[PBEsol] trigonal AlGa₂As₃ (space group P3m1, trigonal): unit-cell volume (Z = 1) = 136.6 Å³, volume per atom = 22.77 Å³
[r2SCANh+SOC] rhombohedral Ag₈SF₆ (space group R3̄, rhombohedral): cell volume V (hexagonal axes, Z = 3) = 718.1 Å³
[PBEsol] orthorhombic Mg₃Ba (space group Pmmm, orthorhombic): conventional cell volume = 118.4 Å³, number of formula units Z = 1
[r2SCAN+rVV10] monoclinic AlLiCs₂AsP (space group C2/m, monoclinic): unit cell volume = 660.7 Å³, number of formula units Z = 4, volume per atom = 27.53 Å³
[LDA] tetragonal RhTi (space group P4/mmm, tetragonal): unit cell volume = 28.16 Å³, number of atoms in the cell = 2
[PBEsol] rhombohedral GaNi₃Ca₂ (space group R3̄m, rhombohedral): unit cell volume (hexagonal axes, Z = 3) = 283.0 Å³
[r2SCAN+rVV10] monoclinic Ge₄SSeTe₂ (space group Pm, monoclinic): volume of the unit cell = 203.5 Å³, number of formula units Z = 1
[r2SCAN] orthorhombic NpCuKS₃ (space group Cmcm, orthorhombic): cell volume (24 atoms) = 571.2 Å³
[r2SCAN] inverse perovskite InLa₃N: unit cell volume = 135.9 Å³, number of formula units Z = 1, volume per atom = 27.18 Å³
[HSE06] cubic Os₂RaO₆ (space group Fd3̄m, cubic): unit cell volume = 1025 Å³, number of formula units Z = 8
[PBEsol] hexagonal AgCaAs (space group P6₃/mmc, hexagonal): volume of the unit cell (6 atoms) = 130.0 Å³
[r2SCAN+SOC] orthorhombic Zn₂AlIr₆Nb₃Ca₃ (space group F222, orthorhombic): unit cell volume (60 atoms) = 1148 Å³, volume per atom = 19.13 Å³